Calculated properties

- ZnO in P6_3mc, hexagonal, (11-20) in-plane biaxial strain of +0.5%: hybrid DFT (HSE06) ε⊥ (normal to the (11-20) plane) -0.525 %